Computed values

## monoclinic PdRuTe4 (space group P21/c)
r2SCAN results
permittivity at 633 nm (ε1): 6.7
permittivity at 633 nm (ε2): 18

## tetragonal SrZn2InSn (space group I4mm)
r2SCAN results
permittivity at 633 nm (ε1): 5.3
permittivity at 633 nm (ε2): 24

## CaAu6Sn (space group P-1)
r2SCAN results
permittivity at 633 nm (ε1): -16
permittivity at 633 nm (ε2): 15

## Ti2PdPt (space group P4/mmm)
r2SCAN results
permittivity at 633 nm (ε1): -7.0
permittivity at 633 nm (ε2): 18

## tetragonal Zr3Ni2 (space group P4/mbm)
r2SCAN results
permittivity at 633 nm (ε1): -5.2
permittivity at 633 nm (ε2): 20

## rhombohedral Mg4ZnGa (space group R-3m)
r2SCAN results
permittivity at 633 nm (ε1): -0.23
permittivity at 633 nm (ε2): 4.2

## CaMg14Hf (space group P4/mmm)
r2SCAN results
permittivity at 633 nm (ε1): -22
permittivity at 633 nm (ε2): 19

## tetragonal SrGaN (space group P4/nmm)
r2SCAN results
permittivity at 633 nm (ε1): 1.5
permittivity at 633 nm (ε2): 5.1

## CaLaSe2 (space group I41/amd)
r2SCAN+rVV10 results
permittivity at 633 nm (ε1): 1.7
permittivity at 633 nm (ε2): 2.8

## tetragonal Mg5Ga2Bi (space group I4/mcm)
r2SCAN results
permittivity at 633 nm (ε1): -3.1
permittivity at 633 nm (ε2): 29

## Y4ZnN3 (space group P63/mmc)
r2SCAN results
permittivity at 633 nm (ε1): 1.0
permittivity at 633 nm (ε2): 3.9

## rhombohedral Hf2AuAl3 (space group R-3m)
r2SCAN results
permittivity at 633 nm (ε1): 2.3
permittivity at 633 nm (ε2): 20